Cs2ZrSeCl4 (space group P4mm, No. 99) | r2SCAN | energy above competing phases 23 meV/atom
RbNb3O2N4 (space group P-1) | r2SCAN+rVV10 | energy above competing phases 28 meV/atom